DFT results

NbV2Pd8 [C2/m, No. 12] / r2SCAN / mean Bader basin volume (Nb) 12.7 Å³ / mean Bader basin volume (V) 10.4 Å³ / mean Bader basin volume (Pd) 16.3 Å³
Cr3Ni [Cmmm, No. 65] / r2SCAN / mean Bader basin volume (Cr) 12.2 Å³ / mean Bader basin volume (Ni) 12.8 Å³
Zr6Ga2Al [P-62m, No. 189] / r2SCAN / mean Bader basin volume (Zr) 18.9 Å³ / mean Bader basin volume (Ga) 25.7 Å³ / mean Bader basin volume (Al) 24.2 Å³
RbFePuS3 [P21/m, No. 11] / r2SCAN+rVV10 / mean Bader basin volume (Rb) 27.4 Å³ / mean Bader basin volume (Fe) 12.6 Å³ / mean Bader basin volume (Pu) 20.0 Å³ / mean Bader basin volume (S) 31.4 Å³
In3SeBr7 [P3m1, No. 156] / r2SCAN+rVV10 / mean Bader basin volume (In) 15.6 Å³ / mean Bader basin volume (Se) 32.5 Å³ / mean Bader basin volume (Br) 35.3 Å³
Sr2Zn3Ge [Pmm2] / r2SCAN / mean Bader basin volume (Sr) 20.7 Å³ / mean Bader basin volume (Zn) 25.8 Å³ / mean Bader basin volume (Ge) 31.2 Å³
UTiNb2O10 [Fddd, No. 70] / r2SCAN / mean Bader basin volume (U) 14.8 Å³ / mean Bader basin volume (Ti) 6.7 Å³ / mean Bader basin volume (Nb) 9.8 Å³ / mean Bader basin volume (O) 15.0 Å³
Ti4Ni2Al5 [P2/m] / r2SCAN / mean Bader basin volume (Ti) 11.2 Å³ / mean Bader basin volume (Ni) 17.8 Å³ / mean Bader basin volume (Al) 17.7 Å³
RbKSn2Br6 [R3, No. 146] / r2SCAN+rVV10 / mean Bader basin volume (Rb) 31.0 Å³ / mean Bader basin volume (K) 23.4 Å³ / mean Bader basin volume (Sn) 25.3 Å³ / mean Bader basin volume (Br) 42.2 Å³
CaLa4Y2 [R-3m, No. 166] / r2SCAN / mean Bader basin volume (Ca) 27.4 Å³ / mean Bader basin volume (La) 41.6 Å³ / mean Bader basin volume (Y) 33.3 Å³
Nb5Te [Cmmm] / r2SCAN / mean Bader basin volume (Nb) 17.4 Å³ / mean Bader basin volume (Te) 23.9 Å³
Tl2Ba2O5 [Pnma, No. 62] / r2SCAN / mean Bader basin volume (Tl) 18.7 Å³ / mean Bader basin volume (Ba) 24.7 Å³ / mean Bader basin volume (O) 15.7 Å³
BaLaPd2Zn2 [P-3m1, No. 164] / r2SCAN / mean Bader basin volume (Ba) 29.0 Å³ / mean Bader basin volume (La) 22.0 Å³ / mean Bader basin volume (Pd) 27.8 Å³ / mean Bader basin volume (Zn) 20.5 Å³
Cu7Ag2Au2 [P-1, No. 2] / r2SCAN / mean Bader basin volume (Cu) 12.0 Å³ / mean Bader basin volume (Ag) 16.3 Å³ / mean Bader basin volume (Au) 19.3 Å³
Na2Nb2(P2O7)3 [P63/m, No. 176] / r2SCAN / mean Bader basin volume (Na) 8.3 Å³ / mean Bader basin volume (Nb) 8.8 Å³ / mean Bader basin volume (P) 2.9 Å³ / mean Bader basin volume (O) 17.2 Å³
Mg30CoTiO32 [P4/mmm, No. 123] / r2SCAN+U / mean Bader basin volume (Mg) 4.5 Å³ / mean Bader basin volume (Co) 10.9 Å³ / mean Bader basin volume (Ti) 7.9 Å³ / mean Bader basin volume (O) 13.9 Å³